| Compound | Symmetry | Method | Surface ionization energy I from DFT-HSE06 [eV] | Surface hybrid-functional (HSE06) electron affinity at the most stable facet [eV] |
|---|---|---|---|---|
| ZnCu2GeO4(001) | P2/c, #13 | HSE06, with the vacuum from r2SCAN+rVV10 | 5.65 | 3.38 |